Calculated properties

compound & symmetry & method & average volume per atom [Å^3/atom] \\
\hline
Cs$_{2}$Se$_{5}$ & C2/m & r2SCAN+rVV10 & 33.5 \\